With DFT-PBEsol, we obtain for tetragonal CrWB<sub>2</sub> (I4<sub>1</sub>md, No. 109) a volume of the conventional unit cell (Z = 4) of 148.4 Å³.
Calculations on orthorhombic BaAg<sub>2</sub>ZnSi (Imm2, No. 44) with HSEsol yield a volume of the conventional unit cell of 221.0 Å³ and a number of formula units Z of 2.
With DFT-r2SCAN, we obtain for tetragonal Mg<sub>30</sub>ZnSnO<sub>32</sub> (P4/mmm, No. 123) a volume of the conventional unit cell of 613.8 Å³ and a number of atoms in the cell of 64.
Calculations on tetragonal Ba<sub>2</sub>TiTaO<sub>6</sub> (P4/mmm, No. 123) with DFT-PBE yield a volume of the conventional unit cell (Z = 1) of 135.0 Å³.
Calculations on tetragonal KInS<sub>2</sub> (I-4m2, No. 119) with PET-OMat-S+D3(BJ) (machine-learned potential) yield a volume of the conventional unit cell (8 atoms) of 205.3 Å³.
Calculations on trigonal BaCd<sub>2</sub>P<sub>2</sub> (P-3m1, No. 164) with PET-OMat-S (machine-learned potential) yield a volume of the conventional unit cell of 131.1 Å³, a number of formula units Z of 1 and a volume per atom of 26.23 Å³.
With DFT-r2SCAN, we obtain for trigonal HgZn<sub>3</sub>STe<sub>3</sub> (P3m1, No. 156) a volume of the conventional unit cell of 222.9 Å³, a number of formula units Z of 1 and a volume per atom of 27.86 Å³.
Calculations on orthorhombic lithium thioindate with vdW-DF3-opt2 yield a volume of the conventional unit cell of 362.1 Å³ and a number of formula units Z of 4.
With DFT-r2SCAN, we obtain for tetragonal TiMoCN (P4/mmm, No. 123) a volume of the conventional unit cell of 40.09 Å³, a number of atoms in the cell of 4 and a volume per atom of 10.02 Å³.
With PET-OMat-S (machine-learned potential), we obtain for trigonal Ni<sub>9</sub>Pb<sub>2</sub>Ge (P-3m1, No. 164) a volume of the conventional unit cell (12 atoms) of 155.8 Å³ and a volume per atom of 12.98 Å³.
Calculations on monoclinic PtAu<sub>5</sub> (P2/m, No. 10) with DFT-PBEsol yield a volume of the conventional unit cell (6 atoms) of 101.3 Å³.
With DFT-r2SCAN, we obtain for orthorhombic cerium (Ce) (Cmcm, No. 63) a volume of the conventional unit cell (4 atoms) of 101.5 Å³.
Calculations on Li2SrI4 (C2/m) with DFT-r2SCAN yield a volume of the conventional unit cell (14 atoms) of 554.2 Å³ and a volume per atom of 39.59 Å³.
With SevenNet-0 (machine-learned potential), we obtain for orthorhombic GeSc<sub>2</sub>Te<sub>4</sub> (F222, No. 22) a volume of the conventional unit cell (28 atoms) of 829.7 Å³ and a volume per atom of 29.63 Å³.
With DFT-HSE06, we obtain for monoclinic Tl<sub>4</sub>SiS<sub>4</sub> (Cc, No. 9) a volume of the conventional unit cell (36 atoms) of 1081 Å³ and a volume per atom of 30.02 Å³.
Calculations on Bi3SbSeTe5 (R3m) with GFN1-xTB (tight binding) yield a volume of the conventional unit cell (hexagonal axes, Z = 3) of 883.9 Å³.
Calculations on tetragonal Ca<sub>3</sub>AgIn<sub>2</sub> (P4/mmm, No. 123) with DFT-PBEsol yield a volume of the conventional unit cell of 157.6 Å³ and a number of formula units Z of 1.
With PET-MAD-S 1.6 (machine-learned potential), we obtain for rhombohedral Pb<sub>4</sub>MgS<sub>5</sub> (R-3m, No. 166) a volume of the conventional unit cell (hexagonal axes) of 746.5 Å³, a number of formula units Z of 3 and a volume per atom of 24.88 Å³.
Calculations on orthorhombic tungsten diboride (WB<sub>2</sub>) (Pmmn, No. 59) with DFT-PBEsol yield a volume of the conventional unit cell of 56.54 Å³, a number of atoms in the cell of 6 and a volume per atom of 9.423 Å³.
With DFT (LDA), we obtain for tetragonal BaPtAuGe<sub>2</sub> (I-4m2, No. 119) a volume of the conventional unit cell of 212.3 Å³, a number of formula units Z of 2 and a volume per atom of 21.23 Å³.
Calculations on monoclinic VPtS<sub>3</sub>Se (Pm, No. 6) with rev-vdW-DF2 yield a volume of the conventional unit cell (Z = 1) of 112.7 Å³.
Calculations on MgAg3 (Pmmm) with DFT-PBEsol yield a volume of the conventional unit cell (4 atoms) of 68.38 Å³ and a volume per atom of 17.09 Å³.
With PET-OMAD-S (machine-learned potential), we obtain for hexagonal Ta<sub>5</sub>C<sub>6</sub> (P6<sub>3</sub>/mcm, No. 193) a volume of the conventional unit cell (22 atoms) of 256.2 Å³.
Calculations on rhombohedral lanthanum ferrite with DFT (LDA) (remark: doubtful) yield a volume of the conventional unit cell (hexagonal axes) of 322.6 Å³, a number of atoms in the cell of 30 and a volume per atom of 10.75 Å³.
Calculations on monoclinic tellurium disulfide (TeS<sub>2</sub>) (C2, No. 5) with r2SCAN+rVV10 yield a volume of the conventional unit cell (6 atoms) of 161.8 Å³ and a volume per atom of 26.96 Å³.
With AM05, we obtain for tetragonal TaMoO<sub>5</sub> (P4/nmm, No. 129) a volume of the conventional unit cell of 193.9 Å³ and a number of formula units Z of 2.
Calculations on tetragonal manganese nickel nitride (Mn<sub>3</sub>NiN) (P-4m2, No. 115) with DFT-PBEsol yield a volume of the conventional unit cell of 52.29 Å³ and a number of formula units Z of 1.
Calculations on tetragonal Li<sub>4</sub>OCl<sub>2</sub> (I4/mmm, No. 139) with vdW-DF3-opt2 yield a volume of the conventional unit cell of 184.3 Å³, a number of atoms in the cell of 14 and a volume per atom of 13.17 Å³.
Calculations on Cs2BaCd2Se4 (C2/m) with DFT-r2SCAN yield a volume of the conventional unit cell of 644.7 Å³ and a number of formula units Z of 2.
With PET-OMat-S (machine-learned potential), we obtain for rhombohedral V<sub>3</sub>Cr<sub>3</sub>RhGa (R3, No. 146) a volume of the conventional unit cell (hexagonal axes) of 310.0 Å³ and a number of atoms in the cell of 24.
Calculations on PtAs2 (Pa-3) with DFT-PBE yield a volume of the conventional unit cell of 222.4 Å³ and a number of atoms in the cell of 12.
With DFT-PBE, we obtain for orthorhombic HfTi<sub>3</sub>Si<sub>8</sub> (Amm2, No. 38) a volume of the conventional unit cell of 358.5 Å³ and a number of atoms in the cell of 24.